Calculations on As2S3O12 in P2_1/c, monoclinic with r2SCAN+rVV10 yield a bulk/shear modulus ratio of 2.52, a longitudinal acoustic velocity of 3.45 km/s, a transverse acoustic velocity of 1.76 km/s, an average sound velocity of 1.97 km/s, a Debye temperature (ΘD) of 246 K and a minimum lattice thermal conductivity of 0.68 W m⁻¹ K⁻¹.

With r2SCAN, we obtain for Ba3Ag2In in P4/mmm, tetragonal (remark: metallic, and in good metals electrons carry most of the heat) a bulk/shear modulus ratio of 1.92, a longitudinal acoustic velocity of 2.71 km/s, a transverse acoustic velocity of 1.50 km/s, an average sound velocity of 1.67 km/s, a Debye temperature (ΘD) of 151 K and a minimum lattice thermal conductivity of 0.29 W m⁻¹ K⁻¹.

With r2SCAN, we obtain for Mg2Rh3Ir3B4 in Pm, monoclinic (remark: metallic, and in good metals electrons carry most of the heat) a bulk/shear modulus ratio of 2.01, a longitudinal acoustic velocity of 5.75 km/s, a transverse acoustic velocity of 3.15 km/s, an average sound velocity of 3.51 km/s, a Debye temperature (ΘD) of 450 K and a minimum lattice thermal conductivity of 1.2 W m⁻¹ K⁻¹.

Calculations on AgSnSe2 in R-3m, rhombohedral with r2SCAN (remark: metallic, and in good metals electrons carry most of the heat) yield a bulk/shear modulus ratio of 2.41, a longitudinal acoustic velocity of 3.88 km/s, a transverse acoustic velocity of 2.01 km/s, an average sound velocity of 2.25 km/s, a Debye temperature (ΘD) of 235 K and a minimum lattice thermal conductivity of 0.54 W m⁻¹ K⁻¹.

With r2SCAN, we obtain for Cu7GaAl4 in P-1, triclinic (remark: metallic, and in good metals electrons carry most of the heat) a bulk/shear modulus ratio of 1.98, a longitudinal acoustic velocity of 5.83 km/s, a transverse acoustic velocity of 3.20 km/s, an average sound velocity of 3.57 km/s, a Debye temperature (ΘD) of 455 K and a minimum lattice thermal conductivity of 1.3 W m⁻¹ K⁻¹.

Calculations on Pd5GeSb in P4/mmm, tetragonal with r2SCAN (remark: metallic, and in good metals electrons carry most of the heat) yield a bulk/shear modulus ratio of 3.28, a longitudinal acoustic velocity of 4.61 km/s, a transverse acoustic velocity of 2.15 km/s, an average sound velocity of 2.42 km/s, a Debye temperature (ΘD) of 284 K and a minimum lattice thermal conductivity of 0.77 W m⁻¹ K⁻¹.

Calculations on Y4Ir3 in R-3m, rhombohedral with r2SCAN (remark: metallic, and in good metals electrons carry most of the heat) yield a bulk/shear modulus ratio of 2.47, a longitudinal acoustic velocity of 4.11 km/s, a transverse acoustic velocity of 2.11 km/s, an average sound velocity of 2.36 km/s, a Debye temperature (ΘD) of 250 K and a minimum lattice thermal conductivity of 0.58 W m⁻¹ K⁻¹.

Calculations on Ca2Mg3Ni2 in C2/m with r2SCAN (remark: metallic, and in good metals electrons carry most of the heat) yield a bulk/shear modulus ratio of 2.14, a longitudinal acoustic velocity of 5.05 km/s, a transverse acoustic velocity of 2.71 km/s, an average sound velocity of 3.03 km/s, a Debye temperature (ΘD) of 325 K and a minimum lattice thermal conductivity of 0.76 W m⁻¹ K⁻¹.

With r2SCAN, we obtain for Sr2RhTaO6 in Fm-3m, cubic a bulk/shear modulus ratio of 1.93, a longitudinal acoustic velocity of 6.60 km/s, a transverse acoustic velocity of 3.65 km/s, an average sound velocity of 4.07 km/s, a Debye temperature (ΘD) of 521 K and a minimum lattice thermal conductivity of 1.4 W m⁻¹ K⁻¹.

With r2SCAN, we obtain for Sc3Au2Ga4 in C2/m, monoclinic (remark: metallic, and in good metals electrons carry most of the heat) a bulk/shear modulus ratio of 1.86, a longitudinal acoustic velocity of 4.61 km/s, a transverse acoustic velocity of 2.58 km/s, an average sound velocity of 2.87 km/s, a Debye temperature (ΘD) of 325 K and a minimum lattice thermal conductivity of 0.79 W m⁻¹ K⁻¹.

Calculations on Sc3Cu2Zn in P4/mmm, tetragonal with r2SCAN (remark: metallic, and in good metals electrons carry most of the heat) yield a bulk/shear modulus ratio of 1.98, a longitudinal acoustic velocity of 5.42 km/s, a transverse acoustic velocity of 2.98 km/s, an average sound velocity of 3.32 km/s, a Debye temperature (ΘD) of 381 K and a minimum lattice thermal conductivity of 0.94 W m⁻¹ K⁻¹.

With r2SCAN+rVV10, we obtain for K3NaZr2Te6 in C2/m, monoclinic a bulk/shear modulus ratio of 1.62, a longitudinal acoustic velocity of 3.42 km/s, a transverse acoustic velocity of 1.99 km/s, an average sound velocity of 2.21 km/s, a Debye temperature (ΘD) of 204 K and a minimum lattice thermal conductivity of 0.40 W m⁻¹ K⁻¹.

Calculations on LaGaGe in P3m1 with r2SCAN (remark: metallic, and in good metals electrons carry most of the heat) yield a bulk/shear modulus ratio of 1.40, a longitudinal acoustic velocity of 4.56 km/s, a transverse acoustic velocity of 2.76 km/s, an average sound velocity of 3.05 km/s, a Debye temperature (ΘD) of 316 K and a minimum lattice thermal conductivity of 0.68 W m⁻¹ K⁻¹.

With r2SCAN+rVV10, we obtain for K2CuTaS4 in Fddd, orthorhombic a bulk/shear modulus ratio of 2.08, a longitudinal acoustic velocity of 3.34 km/s, a transverse acoustic velocity of 1.81 km/s, an average sound velocity of 2.02 km/s, a Debye temperature (ΘD) of 204 K and a minimum lattice thermal conductivity of 0.45 W m⁻¹ K⁻¹.

Calculations on MoO2Br2 in Cc with r2SCAN+rVV10 yield a bulk/shear modulus ratio of 1.91, a longitudinal acoustic velocity of 3.40 km/s, a transverse acoustic velocity of 1.89 km/s, an average sound velocity of 2.10 km/s, a Debye temperature (ΘD) of 222 K and a minimum lattice thermal conductivity of 0.50 W m⁻¹ K⁻¹.

Calculations on Y3Rh2PtIn3 in P-62m with r2SCAN (remark: metallic, and in good metals electrons carry most of the heat) yield a bulk/shear modulus ratio of 3.48, a longitudinal acoustic velocity of 4.13 km/s, a transverse acoustic velocity of 1.88 km/s, an average sound velocity of 2.12 km/s, a Debye temperature (ΘD) of 227 K and a minimum lattice thermal conductivity of 0.57 W m⁻¹ K⁻¹.

Calculations on Zr5TaGe4 in P4/m, tetragonal with r2SCAN (remark: metallic, and in good metals electrons carry most of the heat) yield a bulk/shear modulus ratio of 1.56, a longitudinal acoustic velocity of 5.69 km/s, a transverse acoustic velocity of 3.34 km/s, an average sound velocity of 3.70 km/s, a Debye temperature (ΘD) of 414 K and a minimum lattice thermal conductivity of 0.97 W m⁻¹ K⁻¹.

With r2SCAN+U, we obtain for GaVF6 in R-3, rhombohedral a bulk/shear modulus ratio of 0.85, a longitudinal acoustic velocity of 4.83 km/s, a transverse acoustic velocity of 3.27 km/s, an average sound velocity of 3.57 km/s, a Debye temperature (ΘD) of 464 K and a minimum lattice thermal conductivity of 1.2 W m⁻¹ K⁻¹.

Calculations on Sr2Zn3Ga4Al in P-4m2, tetragonal with r2SCAN (remark: metallic, and in good metals electrons carry most of the heat) yield a bulk/shear modulus ratio of 1.50, a longitudinal acoustic velocity of 4.52 km/s, a transverse acoustic velocity of 2.69 km/s, an average sound velocity of 2.97 km/s, a Debye temperature (ΘD) of 325 K and a minimum lattice thermal conductivity of 0.74 W m⁻¹ K⁻¹.

With r2SCAN+U, we obtain for BiMn(BO3)2 in P-1, triclinic a bulk/shear modulus ratio of 2.39, a longitudinal acoustic velocity of 6.28 km/s, a transverse acoustic velocity of 3.25 km/s, an average sound velocity of 3.64 km/s, a Debye temperature (ΘD) of 489 K and a minimum lattice thermal conductivity of 1.4 W m⁻¹ K⁻¹.

With r2SCAN, we obtain for La6Mg5Sn in Cmmm, orthorhombic (remark: metallic, and in good metals electrons carry most of the heat) a bulk/shear modulus ratio of 1.78, a longitudinal acoustic velocity of 3.70 km/s, a transverse acoustic velocity of 2.10 km/s, an average sound velocity of 2.33 km/s, a Debye temperature (ΘD) of 220 K and a minimum lattice thermal conductivity of 0.44 W m⁻¹ K⁻¹.

With r2SCAN, we obtain for Ru2TaSn in I4/mmm, tetragonal (remark: metallic, and in good metals electrons carry most of the heat) a bulk/shear modulus ratio of 2.28, a longitudinal acoustic velocity of 5.45 km/s, a transverse acoustic velocity of 2.87 km/s, an average sound velocity of 3.20 km/s, a Debye temperature (ΘD) of 379 K and a minimum lattice thermal conductivity of 0.98 W m⁻¹ K⁻¹.

With r2SCAN+U, we obtain for FeGe(BO3)2 in P-1, triclinic a bulk/shear modulus ratio of 2.27, a longitudinal acoustic velocity of 7.88 km/s, a transverse acoustic velocity of 4.15 km/s, an average sound velocity of 4.64 km/s, a Debye temperature (ΘD) of 666 K and a minimum lattice thermal conductivity of 2.1 W m⁻¹ K⁻¹.

With r2SCAN, we obtain for Sc3Co2Si4 in C2/m, monoclinic (remark: metallic, and in good metals electrons carry most of the heat) a bulk/shear modulus ratio of 1.57, a longitudinal acoustic velocity of 7.47 km/s, a transverse acoustic velocity of 4.38 km/s, an average sound velocity of 4.86 km/s, a Debye temperature (ΘD) of 583 K and a minimum lattice thermal conductivity of 1.5 W m⁻¹ K⁻¹.

With r2SCAN, we obtain for Ba3WO5Cl2 in Cmcm a bulk/shear modulus ratio of 2.82, a longitudinal acoustic velocity of 3.60 km/s, a transverse acoustic velocity of 1.77 km/s, an average sound velocity of 1.98 km/s, a Debye temperature (ΘD) of 214 K and a minimum lattice thermal conductivity of 0.52 W m⁻¹ K⁻¹.

Calculations on TiAgAl2 in P4/mmm, tetragonal with r2SCAN (remark: metallic, and in good metals electrons carry most of the heat) yield a bulk/shear modulus ratio of 1.81, a longitudinal acoustic velocity of 6.15 km/s, a transverse acoustic velocity of 3.47 km/s, an average sound velocity of 3.86 km/s, a Debye temperature (ΘD) of 456 K and a minimum lattice thermal conductivity of 1.1 W m⁻¹ K⁻¹.

With r2SCAN, we obtain for TiV4Ru5 in P4/mmm, tetragonal (remark: metallic, and in good metals electrons carry most of the heat) a bulk/shear modulus ratio of 2.38, a longitudinal acoustic velocity of 6.42 km/s, a transverse acoustic velocity of 3.33 km/s, an average sound velocity of 3.73 km/s, a Debye temperature (ΘD) of 464 K and a minimum lattice thermal conductivity of 1.3 W m⁻¹ K⁻¹.

With r2SCAN, we obtain for K2UTeO7 in P2_1/c, monoclinic a bulk/shear modulus ratio of 2.43, a longitudinal acoustic velocity of 3.90 km/s, a transverse acoustic velocity of 2.01 km/s, an average sound velocity of 2.25 km/s, a Debye temperature (ΘD) of 267 K and a minimum lattice thermal conductivity of 0.70 W m⁻¹ K⁻¹.

With r2SCAN+U, we obtain for NiB4O7 in Cmcm a bulk/shear modulus ratio of 1.59, a longitudinal acoustic velocity of 10.5 km/s, a transverse acoustic velocity of 6.11 km/s, an average sound velocity of 6.78 km/s, a Debye temperature (ΘD) of 1033 K and a minimum lattice thermal conductivity of 3.3 W m⁻¹ K⁻¹.

With r2SCAN, we obtain for NiZnSn in F-43m (remark: metallic, and in good metals electrons carry most of the heat) a bulk/shear modulus ratio of 2.70, a longitudinal acoustic velocity of 4.53 km/s, a transverse acoustic velocity of 2.25 km/s, an average sound velocity of 2.53 km/s, a Debye temperature (ΘD) of 293 K and a minimum lattice thermal conductivity of 0.76 W m⁻¹ K⁻¹.

With r2SCAN, we obtain for Ta6NbMo5 in Cmmm (remark: metallic, and in good metals electrons carry most of the heat) a bulk/shear modulus ratio of 3.67, a longitudinal acoustic velocity of 4.78 km/s, a transverse acoustic velocity of 2.14 km/s, an average sound velocity of 2.41 km/s, a Debye temperature (ΘD) of 280 K and a minimum lattice thermal conductivity of 0.77 W m⁻¹ K⁻¹.

With r2SCAN, we obtain for HfAuSi in C2/m, monoclinic (remark: metallic, and in good metals electrons carry most of the heat) a bulk/shear modulus ratio of 2.66, a longitudinal acoustic velocity of 4.33 km/s, a transverse acoustic velocity of 2.17 km/s, an average sound velocity of 2.43 km/s, a Debye temperature (ΘD) of 282 K and a minimum lattice thermal conductivity of 0.73 W m⁻¹ K⁻¹.